First-principles data

* La6Ni3Ag in P21/m: r2SCAN meta-GGA zz component of the Ag electric-field-gradient tensor in its principal axis system 2.50 ×10²¹ V/m², electric field gradient asymmetry η at the silver nucleus 0.14
* Bi$_2$AgPd$_6$ in No. 12: r2SCAN meta-GGA zz component of the Ag electric-field-gradient tensor in its principal axis system -4.25 ×10²¹ V/m², electric field gradient asymmetry η at the silver nucleus 0.62, zz component of the Bi electric-field-gradient tensor in its principal axis system -5.11 ×10²¹ V/m², electric field gradient asymmetry η at the bismuth nucleus 0.45, absolute value of the nuclear quadrupole coupling constant of bismuth 52.1 MHz, highest pure quadrupole resonance frequency of bismuth 8.55 MHz
* CeCaRb$_2$Se$_4$ in No. 10: r2SCAN+rVV10 zz component of the Ca electric-field-gradient tensor in its principal axis system 0.85 ×10²¹ V/m², electric field gradient asymmetry η at the calcium nucleus 0.05, absolute value of the nuclear quadrupole coupling constant of calcium 0.839 MHz, highest pure quadrupole resonance frequency of calcium 0.180 MHz, zz component of the Ce electric-field-gradient tensor in its principal axis system 7.78 ×10²¹ V/m², electric field gradient asymmetry η at the cerium nucleus 0.85
* MoRb2O2S2 in C2/c, monoclinic: r2SCAN+rVV10 zz component of the Rb electric-field-gradient tensor in its principal axis system 2.74 ×10²¹ V/m², electric field gradient asymmetry η at the rubidium nucleus 0.72, absolute value of the nuclear quadrupole coupling constant of rubidium 8.86 MHz, highest pure quadrupole resonance frequency of rubidium 4.79 MHz, zz component of the Mo electric-field-gradient tensor in its principal axis system -3.70 ×10²¹ V/m², electric field gradient asymmetry η at the molybdenum nucleus 0.99